We ran r2SCAN+rVV10 with HSE06 band edges on Pd(111) deposited on CaO(001) and found that its n-SBH is 3.16 eV.